DFT results

| formula | space group | system | method | remark | result |
|---|---|---|---|---|---|
| α-quartz SiO2 | P3221 | F on O's site next to Zr on Si's site | PBE0 | - | transition level (-1/+1) above E_v 5.65 eV |
| PbFCl-type NdSF | - | V_F center | r2SCAN with HSE06 band edges | 4f levels left out | donor level (0/+1) above E_v 2.13 eV; donor level (0/+1) below E_c 0.02 eV |
| half-Heusler ScNiSb | F-43m | O on Sb's site | r2SCAN with HSE06 band edges | - | acceptor level (-1/0) above E_v 0.14 eV; acceptor level (-1/0) below E_c 0.26 eV |
| bixbyite In2O3 | - | V_In center | HSE06 | the host may rearrange around v_In(+1) | donor level (0/+1) above E_v 0.83 eV; donor level (0/+1) below E_c 1.78 eV |
| ordered Hf0.5Zr0.5O2 | Pc | Al_Hf–Al_Hf pair, long-range-ordered alloy | r2SCAN | the host may rearrange around Al_Hf–Al_Hf(0) | transition level (-2/0) above E_v 0.83 eV |
| 3R β-CuSCN | R3m | Cu_i center | HSE06 | - | triple acceptor level (-3/-2) above E_v 3.33 eV; triple acceptor level (-3/-2) below E_c 0.10 eV |
| CuBiOSe | P4/nmm | N_O center | DD-RSH-CAM | - | acceptor level (-1/0) above E_v 0.00 eV; acceptor level (-1/0) below E_c 1.26 eV |
| NdBa2SbO6 | R-3 | F_O center | HSE06 | 4f levels left out | transition level (-1/+1) above E_v 4.10 eV; transition level (-1/+1) below E_c 1.62 eV |
| monoclinic HfO2 | - | N_O–Y_Hf pair | PBE0 | the host may rearrange around N_O–Y_Hf(+1) | transition level (-2/+1) above E_v 2.43 eV |
| BaSi7N10 | Pc | K_Ba center | HSE06 | further charges may be stable | acceptor level (-1/0) above E_v 0.66 eV; acceptor level (-1/0) below E_c 4.61 eV |
| 2H-WS2 | P63/mmc | B on S's site | r2SCAN+rVV10 with HSE06 band edges | - | acceptor level (-1/0) above E_v 0.09 eV; acceptor level (-1/0) below E_c 1.48 eV |
| CuInSiS4 | I-4 | Sn on In's site | DD-RSH-CAM | - | donor level (0/+1) above E_v 2.26 eV; donor level (0/+1) below E_c 1.13 eV; acceptor level (-1/0) above E_v 2.42 eV; acceptor level (-1/0) below E_c 0.98 eV |